1. Br6RhSb (C2, monoclinic): r2SCAN+rVV10 in-plane conduction-band effective mass 2.6 m_0, electron density-of-states effective mass 2.2 m_0, N_C (300 K) 8.4e+19 cm^-3, energy distance from the lowest conduction band to the next 0.21 eV, effective mass of a hole (m*_h) 1.9 m_0, hole eff. mass (in-plane) 1.9 m_0
2. BiTeSe (C2/m): r2SCAN+rVV10 in-plane conduction-band effective mass 0.54 m_0, electron density-of-states effective mass 0.67 m_0, N_C (300 K) 1.4e+19 cm^-3, energy distance from the lowest conduction band to the next 0.50 eV, effective mass of a hole (m*_h) 0.27 m_0, hole eff. mass (in-plane) 0.21 m_0
3. Cl4IrNa (C2/m, monoclinic): r2SCAN+rVV10 in-plane conduction-band effective mass 1.2 m_0, electron density-of-states effective mass 5.7 m_0, N_C (300 K) 3.4e+20 cm^-3, energy distance from the lowest conduction band to the next 0.63 eV, effective mass of a hole (m*_h) 2.9 m_0, hole eff. mass (in-plane) 2.1 m_0
4. C2H5N3NaO4PS (P-1): r2SCAN+rVV10 in-plane conduction-band effective mass 3.6 m_0, electron density-of-states effective mass 6.8 m_0, N_C (300 K) 4.4e+20 cm^-3, energy distance from the lowest conduction band to the next 0.28 eV, effective mass of a hole (m*_h) 33 m_0, hole eff. mass (in-plane) 26 m_0